First-principles data

## rhombohedral ordered Sn₀.₅Ge₀.₅Te (R3m), H interstitial (Hᵢ), in the growth that favours it most
r2SCAN+rVV10 with HSE06 band edges results
E_form (E_F at midgap): 0.77 eV

## orthorhombic CaNiAl(010) surface (Pbcm), 11.2 Å film
DFT (PBEsol) results
work function Φ: 3.18 eV

## M-type lutetium tantalate (C2/c), O vacancy (V_O), site 8f at 0.25 0.47 0.22
r2SCAN with HSE06 band edges results
ZPL energy for hole capture by the +1 charge state: 3.53 eV
lattice relaxation energy for hole capture by the +1 charge state: 1.40 eV
average vibrational quantum for hole capture by a center of charge +1: 43 meV
lower limit of the Huang-Rhys parameter for hole capture at q = +1: 32.2
classical activation energy for non-radiative capture of a hole by the defect with charge +1: 0.81 eV
emission peak energy for radiative hole capture in charge state +1: 2.13 eV

## rhombohedral Ni₃Zn₃Ge (R3̄m)
r2SCAN meta-GGA results
ρλ figure of merit along the worst transport axis: 10.7 ×10⁻¹⁶ Ω m²

## monoclinic RbCrSnS₄ (Pm)
r2SCAN+rVV10 results
average net Bader charge per Rb atom: 0.84 e
average net Bader charge per Cr atom: 1.43 e
average net Bader charge per Sn atom: 1.71 e
average net Bader charge per S atom: -0.99 e

## Zr2Rh2BiSb (Pm)
r2SCAN meta-GGA results
effective mass of electrons along the crystallographic b axis: 1.4 mₑ
electron effective mass at 4° from the a axis: 1.4 mₑ
electron mass 4° off the ab-plane normal: 1.4 mₑ

## monoclinic Cu₂ZnSiS₂Te₂ (C2), +0.75% biaxial strain in the (001) plane
r2SCAN meta-GGA results
calculated direct gap E_g,dir: 1.085 eV

## orthorhombic CuClF (Pmmn)
r2SCAN+rVV10 results
in-plane conduction-band effective mass: 16 mₑ
density-of-states mass of conduction electrons: 11 mₑ
effective DOS N_c (T = 300 K): 8.8e+20 cm⁻³
energy offset of the next same-spin conduction band: 0.01 eV
effective mass of holes: 14 mₑ
hole mass m_h along the layers: 14 mₑ